VCoGe [Pnma]
functional: PBEsol+DMFT
γ: 4.095 mJ/(mol K²)

CoAlGe [P4/nmm]
functional: PBEsol+DMFT
γ: 4.773 mJ/(mol K²)

CeCoP [I41md]
functional: r²SCAN
E above hull: 104 meV/atom
energy of cohesion: 5.10 eV atom⁻¹
Fermi-level density of states: 0.89 per eV per atom
band-structure Sommerfeld coefficient γ_band: 6.30 mJ/(mol K²)
density ρ: 7.30 g/cc

NiGe [C2/m]
functional: r²SCAN
E above hull: 42 meV/atom
energy of cohesion: 4.49 eV atom⁻¹
Fermi-level density of states: 0.35 per eV per atom
band-structure Sommerfeld coefficient γ_band: 1.62 mJ/(mol K²)
density ρ: 8.22 g/cc

C3H9BF3P [P21/m]
functional: r2SCAN+rVV10
isochoric molar heat capacity at 50 K: 44 J/(mol K)
isochoric molar heat capacity at 100 K: 87 J/(mol K)
isochoric molar heat capacity at 200 K: 143 J/(mol K)
isochoric molar heat capacity at 298 K: 184 J/(mol K)
isochoric molar heat capacity at 600 K: 270 J/(mol K)
isochoric molar heat capacity at 1000 K: 330 J/(mol K)

Ru₂PdPt₃ [P4/mmm]
functional: r²SCAN
E above hull: 51 meV/atom
energy of cohesion: 5.61 eV atom⁻¹
Fermi-level density of states: 1.35 per eV per atom
band-structure Sommerfeld coefficient γ_band: 19.02 mJ/(mol K²)
density ρ: 16.9 g/cc

TiF [R3̄m], -2% biaxial strain parallel to (0001)
functional: PBEsol+DMFT
γ: 2.386 mJ/(mol K²)

Ca₃PdGa₂ [Pnma]
functional: r²SCAN
E above hull: 58 meV/atom
energy of cohesion: 3.24 eV atom⁻¹
Fermi-level density of states: 0.64 per eV per atom
band-structure Sommerfeld coefficient γ_band: 9.06 mJ/(mol K²)
density ρ: 3.90 g/cc

AgS₂O₇ [P1̄]
functional: r²SCAN
50 K vibrational entropy: 27 J/(mol K)
100 K vibrational entropy: 70 J/(mol K)
200 K vibrational entropy: 142 J/(mol K)
298 K vibrational entropy: 201 J/(mol K)
600 K vibrational entropy: 333 J/(mol K)
1000 K vibrational entropy: 448 J/(mol K)

CaLaY₂ [R3̄m]
functional: r²SCAN
E above hull: 84 meV/atom
energy of cohesion: 3.48 eV atom⁻¹
Fermi-level density of states: 1.31 per eV per atom
band-structure Sommerfeld coefficient γ_band: 12.36 mJ/(mol K²)
density ρ: 4.09 g/cc

Ag₃Cr₂TiSe₆ [C2/m]
functional: r²SCAN
E above hull: 67 meV/atom
energy of cohesion: 3.60 eV atom⁻¹
Fermi-level density of states: 0.05 per eV per atom
band-structure Sommerfeld coefficient γ_band: 1.3 mJ/(mol K²)
density ρ: 5.73 g/cc

Pd₃Zn₁₀ [Cm]
functional: r²SCAN
E above hull: 7 meV/atom
energy of cohesion: 2.42 eV atom⁻¹
Fermi-level density of states: 0.26 per eV per atom
band-structure Sommerfeld coefficient γ_band: 8.1 mJ/(mol K²)
density ρ: 8.76 g/cc